First-principles data

Task: estimate the r2SCAN with HSE06 band edges result for a Ca-on-Na antisite defect in NaCa2IO6 in P21/c (in equilibrium with the competing phases the host would decompose into).
Answer: formation energy at the VBM for charge state +1 -2.17 eV

Task: estimate the r2SCAN+U result for Rb2MoOF5 in I4mm.
Answer: n(F 2p) per atom summed over filled states 5.6 and barycentre of the filled part of the F 2p band referenced to the valence band edge Ev -3.82 eV

Q: What does vdW-DF give for SnW2Se8 in P-3m1?
A: The density of electronic states g(E) within roughly 0.4 eV on either side of the Fermi level is 0.610 states/eV per atom.

Task: estimate the r2SCAN result for ThPd2Ge2 in I4/mmm.
Answer: bare Drude plasma energy 5.02 eV, lowest principal unscreened plasma frequency 4.35 eV, lowest bulk plasmon energy 15.17 eV, percentage of solar radiation absorbed by an opaque slab 47 %, visible light transmission (VLT) through a 10 nm film 29 % and width of the hyperbolic region 0.00 eV

Q: What does r2SCAN+rVV10 with HSE06 band edges give for the XeF2(101)/tetragonal BaTiO3(100) heterointerface?
A: The valence band lineup (XeF2 measured from BaTiO3) is -1.92 eV and the conduction band lineup (XeF2 measured from BaTiO3) is -1.32 eV.

Q: What does r2SCAN give for K4IO6 in R-3c?
A: The magnetic moment at the O site is 0.15 Bohr magnetons.

Task: estimate the r2SCAN+rVV10 with HSE06 band edges result for the rhombohedral GeTe(11-20)/RbH(110) heterointerface.
Answer: valence band lineup (GeTe measured from RbH) 3.09 eV

Task: estimate the HSE06 result for CaHfGeO5 in C2/c.
Answer: calculated smallest direct band-gap energy Eg,dir 5.62 eV, calculated band gap including spin-orbit coupling 5.61 eV and calculated Eg^dir (with SOC) 5.61 eV

Q: What does r2SCAN with spin–orbit coupling give for conduction electrons in Sr2CaO3 in Fddd?
A: The absolute Seebeck coefficient S(T = 300 K) at doping level N = 1e+18 cm⁻³ is -522 uV/K, the absolute Seebeck coefficient S(T = 300 K) at doping level N = 1e+19 cm⁻³ is -325 uV/K, the absolute Seebeck coefficient S(T = 300 K) at doping level N = 1e+20 cm⁻³ is -145 uV/K and the absolute Seebeck coefficient S(T = 300 K) at doping level N = 1e+21 cm⁻³ is -37 uV/K.

Q: What does r2SCAN+rVV10 give for LaMnC in P4/nmm?
A: The PDOS(EF) of lanthanum 5d orbitals per eV per atom of La is 0.93, the PDOS(EF) of lanthanum 4f orbitals per eV per atom of La is 0.10, the PDOS(EF) of manganese 3d orbitals per eV per atom of Mn is 0.66 and the PDOS(EF) of carbon 2p orbitals per eV per atom of C is 0.10.

Task: estimate the HSE06 result for a random substitutional alloy of MoSeTe in P63/mmc.
Answer: calculated band gap including spin-orbit coupling 1.31 eV, calculated smallest direct band-gap energy Eg,dir 1.59 eV and calculated band-gap bowing -0.07 eV

Q: What does r2SCAN+rVV10 give for Y2AgAuS4 in P-6m2?
A: The mh (∥ ab) is 0.79 m_e and the hole mass parallel to the c-axis is 0.57 m_e.

Q: What does HSE06 give for CsHS2O7 in P-1?
A: The calculated band gap Eg is 7.50 eV.

Q: What does r2SCAN give for Hf2IrPd in Cmcm?
A: The calculated band gap Eg is 0.00 eV.

Task: estimate the HSE06 result for a N vacancy defect adjacent to B substituting for Al in 2H-AlN (remark: B_Al–v_N(-3) can rearrange into a lower defect; B_Al–v_N can rearrange into a lower defect).
Answer: complex binding energy (positive if bound) for Fermi level at the conduction band minimum 0.69 eV

Q: What does r2SCAN+rVV10 give for C8H10MnN12 in P-1?
A: The compression modulus is 17 GPa.

Task: estimate the r2SCAN+rVV10 result for Ce3EuO4Br4 in P4mm.
Answer: mean atomic volume 20.4 Å³/atom

Q: What does rVV10 give for HfPtSSe3 in P3m1 ((0001) biaxial strain, ε = +1.5%)?
A: The calculated band gap Eg is 0.16 eV.

Task: estimate the r2SCAN result for BaTa4O6 in P4/mmm.
Answer: electric field gradient Vzz at Ba 0.92 ×10²¹ V/m², EFG asymmetry parameter η at the Ba site 0.00, Ba quadrupolar coupling magnitude 5.27 MHz and highest pure quadrupole resonance frequency of barium 2.63 MHz

Task: estimate the r2SCANh result for Ta3O7F in Cmmm.
Answer: total magnetic moment per atom 0.00 μB per atom

Q: What does r2SCAN give for La3Bi2Se (10-13) in P-3m1?
A: The surface energy γ is 0.63 J/m^2.

Q: What does r2SCAN+U give for NiV3O8 in P1?
A: The total magnetic moment per atom is 0.25 μB per atom.

Task: estimate the r2SCAN result for La3Ag3Al8 in Immm.
Answer: Bader partial charge averaged over La sites 1.30 e, Bader partial charge averaged over Ag sites -0.98 e and Bader partial charge averaged over Al sites -0.12 e

Task: estimate the r2SCAN result for ZrNi2Sn2 in P4/nmm.
Answer: DOS(EF) 0.41 per eV per atom

Task: estimate the PBEsol result for MgPt2Co in C2/m.
Answer: mean atomic volume 14.0 Å³/atom

Q: What does r2SCAN give for Bi(SO4)(OH) in P21/c?
A: The calculated band gap Eg is 4.45 eV.

Q: What does r2SCAN give for Nb2(PO4)3 (001) in C2/c (terminated by NbO2 over O)?
A: The half the trace of the surface stress tensor (tensile positive) is 1.0 N/m.

Q: What does r2SCAN give for CoPd2H2 in R-3m?
A: The compression modulus is 155 GPa.

Task: estimate the HSE06 result for Mg2AlBiO6 in R3 ((0001) biaxial strain, ε = -0.8%).
Answer: mean atomic volume 10.4 Å³/atom

Q: What does r2SCAN with HSE06 band edges give for N substituting for O in Pb4ZrTi3O12 in I4mm (8d: 0.25, 0, 0.82)?
A: The 300 K emission peak width (FWHM) for capture of a CBM electron by the 0 charge state is 0.62 eV.

Q: What does HISS give for CrFeCoSi in F-43m?
A: The calculated band gap Eg is 0.00 eV.

Task: estimate the r2SCAN+rVV10 result for amorphous Hf48La29Al23 oxide (remark: a learned potential made the glass).
Answer: minimum thermal conductivity at 300 K (Cahill-Pohl model) 0.88 W/mK, Cahill-Pohl lower limit to the thermal conductivity at high T 0.97 W/mK, longitudinal sound speed cL 4.84 km/s and transverse sound velocity 2.51 km/s